DFT results

With PET-OMat-S (machine-learned potential), we obtain for ScGdSi (I4/mmm) a cell volume of 278.0 Å³, a number of formula units Z of 4 and a volume per atom of 23.16 Å³. With MACE-MPA-0 (machine-learned potential), we obtain for Co2Cu4AgTi (Pmm2) a conventional cell volume (8 atoms) of 103.9 Å³ and a volume per atom of 12.99 Å³. Calculations on Au (Fm-3m) with RPBE yield a volume of the conventional unit cell of 73.25 Å³, a number of atoms in the cell of 4 and a volume per atom of 18.31 Å³. With PET-OMat-S (machine-learned potential), we obtain for IrHfGe (P63mc) a volume of the unit cell of 104.2 Å³ and a number of formula units Z of 2. With DFT (PBEsol), we obtain for MnKSe2 (C2/c) a cell volume V of 423.8 Å³ and a number of formula units Z of 4. With HSE06 hybrid DFT, we obtain for MgTe (Cmc21) a unit-cell volume (8 atoms) of 270.2 Å³. Calculations on Si2N2O (Imm2) with r2SCAN meta-GGA yield a unit cell volume of 119.6 Å³, a number of formula units Z of 2 and a volume per atom of 11.96 Å³. Calculations on MgCaSb (I4/mmm) with PET-OMat-S (machine-learned potential) yield a volume of the conventional unit cell of 323.6 Å³ and a number of atoms in the cell of 12. Calculations on Ga4Hf8N (P4/mmm) with r2SCAN meta-GGA yield a unit-cell volume of 237.1 Å³ and a number of atoms in the cell of 13. Calculations on Cd3Nb4Ta5P6S6 (P-62m) with r2SCAN meta-GGA yield a conventional cell volume (24 atoms) of 436.3 Å³ and a volume per atom of 18.18 Å³. Calculations on Ni2La2O7 (Fd-3m) with BEEF-vdW yield a unit cell volume (Z = 8) of 1114 Å³ and a volume per atom of 12.65 Å³. With HSE06 hybrid DFT, we obtain for Ir2AuCu21 (P2/m) a cell volume V (Z = 1) of 299.2 Å³.